With r2SCAN meta-GGA, we obtain for Pt4GeSi [P4/mmm, no. 123] a density of states N(E) averaged over approximately EF ± 0.2 eV of 0.252 states/eV per atom.
Calculations on CuTl2LiS2 [Ibam, no. 72] with r²SCAN+rVV10 yield an atomic volume of 20.8 Å3/atom.
With r2SCAN meta-GGA, we obtain for Ru2CaSi2 [I4/mmm, no. 139] a color coordinate L* of 74, a CIELAB a* (+ red, − green) of -3, a colour coordinate b* of 8 and a C*ab of 9.
With r²SCAN+rVV10 with HSE06 band edges, we obtain for the rhombohedral ZnSnO3(11-20)/monoclinic Zn2V2O7(111) interface a hole barrier from ZnSnO3 into Zn2V2O7 of -0.53 eV and an electron barrier from Zn2V2O7 into ZnSnO3 of -0.84 eV.
Calculations on Ag4Pd3Li2 [C2/m, no. 12] with r2SCAN meta-GGA yield a formation enthalpy of -0.20 eV per atom.
With r²SCAN+rVV10, we obtain for AmKSe4 [P4/nbm, no. 125] (calculated at 300 K) a frequency below which phonons contribute 50% of κL of 41 cm-1 and a frequency below which phonons contribute 90% of κL of 102 cm-1.
Calculations on Au2YLa [P4/mmm, no. 123] with r2SCAN meta-GGA yield a color coordinate L* of 80, a CIELAB a* (+ red, − green) of -9, a colour coordinate b* of 11 and a C*ab of 14.
Calculations on UHg2RbI6 [R-3, no. 148] with r²SCAN+U yield a total magnetic moment per atom of 0.00 Bohr magnetons per atom.
Calculations on Ba4OF6 [P6_3mc, no. 186] with r2SCAN meta-GGA yield a Ba root mean square displacement (1D RMSD) at 298 K of 0.133 angstrom, an O root mean square displacement (1D RMSD) at 298 K of 0.125 angstrom and a F root mean square displacement (1D RMSD) at 298 K of 0.169 angstrom.
Calculations on Ta10MoW [P-1] with r2SCAN meta-GGA yield a density of states N(E) averaged over approximately EF ± 0.4 eV of 1.075 states/eV per atom, a frequency of the highest optical mode at Γ in the computed cell of 211.5 cm-1 and a ΔH_mix relative to Ta5Mo (C2/m) and Ta5W (C2/m) of 0.205 meV/atom.
Calculations on Ti2Zr2SbAs [I4mm, no. 107] with r2SCAN meta-GGA yield an atomic volume of 19.1 Å3/atom.
With r²SCAN+D3(BJ), we obtain for a freestanding sheet of CdSbO2F [P2_1/m, no. 11] (layer count 1) an energy of cleavage of 1.12 J m-2.
With HSE06 hybrid DFT, we obtain for an interstitial copper atom in amorphous Si42.86N57.14 (remark: this method missed its lab check in oxides; a learned potential made the glass; only 2 of 6 sites gave a value) a site-to-site standard deviation of the vertical transition level (+2 → +1) relative to the valence band maximum of 0.27 eV and a site-to-site standard deviation of the vertical transition level (+1 → +2) relative to the valence band maximum of 0.25 eV.
Calculations on Mo(110)/B-terminated VB2(0001) with r²SCAN+rVV10 (remark: this method failed its lab check) yield an interfacial work of separation of 5.61 J m-2, a min(W_sep, 2γ_metal) of 5.61 J m-2 and a contact angle θ of 48 deg.
Calculations on KVO6S [P2_12_12_1, no. 19] with r2SCAN meta-GGA yield an elastic constant C11 of 53.9 GPa, an elastic constant C12 of 12.8 GPa, an elastic constant C13 of 27.5 GPa, an elastic constant C22 of 35.6 GPa, an elastic constant C23 of 25.8 GPa and an elastic constant C33 of 57.6 GPa.
Calculations on Pd4Ag3Al [I4/mmm] with DFT (PBEsol) yield an atomic volume of 15.2 Å3/atom.
With r²SCAN+U, we obtain for PbFeF5 [C2/c] a Néel temperature of 42 K, a mean-field estimate of the ordering temperature of 164 K, a θCW of -170 K, a magnon band width of 17 meV, a spin-wave velocity vsw (maximum) of 10 km/s and a minimum magnon velocity v_min of 1.0 km/s.
With r²SCAN+rVV10, we obtain for P2O2Te [Cmce, no. 64] a ρ of 3.77 g/cm3, an energy relative to the most stable decomposition products of 202 meV/atom, an atomization energy per atom of 4.07 eV per atom and an electronic density of states at the Fermi level N(EF) of 0.03 per eV per atom.
With r²SCAN+rVV10, we obtain for In4As3Te [I-42m] a current spin polarisation (positive for majority spin) of 0.00 %, a root mean square Fermi velocity of 7.05 10⁵ m/s, an ωp,min over all directions of 3.28 eV, a ρλ of 29.0 10⁻¹⁶ Ω m², a best-axis resistivity scaling figure of merit ρ0 × λ of 28.0 10⁻¹⁶ Ω m² and a highest ρλ among the transport axes of 31.2 10⁻¹⁶ Ω m².
Calculations on Co4ZnMgS8 [F-43m, no. 216] ((111)-plane biaxial strain: -3%, cell clamped out of plane) with TASK yield a theoretical band gap Eg of 0.97 eV.
Calculations on FeZrMgGe2 [C2/m, no. 12] with r2SCAN meta-GGA yield a density of states N(E) averaged over approximately EF ± 0.2 eV of 0.616 states/eV per atom.
Calculations on Zn3Sc2Os [P4/mmm] with DFT (PBEsol) (remark: doubtful) yield a density of states N(E) averaged over approximately EF ± 0.2 eV of 0.364 states/eV per atom.
Calculations on AlGaAg2Se4 [I-4, no. 82] with r²SCAN+rVV10 yield a bulk elastic modulus of 60 GPa.
With r2SCAN meta-GGA, we obtain for Al16Ir7Sc6 (111) [Fm-3m, no. 225] (3 Sc termination above 3 Al) a workfunction of 3.52 eV.